First-principles data

Calculations on Au₂CaO₄ in I4₁/a, No. 88 with r²SCAN yield a total spin moment of 0.00 μB/formula unit.
Calculations on SrAl2O4 in P21 with r²SCAN yield a total spin moment of 0.00 μB/formula unit.
With r2SCAN+U, we obtain for ZnFe(CO3)2 in R-3 a total spin moment of 0.00 μB/formula unit.
Calculations on TiCa₃O₄ in R3̄m, No. 166 with r2SCAN+U yield a total spin moment of 0.00 μB/formula unit.
With r2SCANh, we obtain for Ga₈CuAg₁₅B₈O₃₂ in I4̄, No. 82 a total spin moment of 0.00 μB/formula unit.
Calculations on RbAgPuBr6 in P-31c with r2SCAN+rVV10 yield a total spin moment of 0.00 μB/formula unit.
With r²SCAN, we obtain for In₂Pt₈As in P4/mmm, No. 123 a total spin moment of 0.00 μB/formula unit.
Calculations on rock-salt MgSe in Fm3̄m, No. 225 with r²SCAN yield a total spin moment of 0.00 μB/formula unit.
With GGA-PBE, we obtain for CdHgGd in P6₃/mmc, No. 194 a total spin moment of 7.34 μB/formula unit.
With r²SCAN, we obtain for W3ReSiN3 in P-3m1 a total spin moment of 0.00 μB/formula unit.
With r2SCAN+rVV10, we obtain for CsTl3Te2 in P3m1 a total spin moment of 0.00 μB/formula unit.
With r2SCAN+rVV10, we obtain for Hf2TeSe in P4mm a total spin moment of 0.00 μB/formula unit.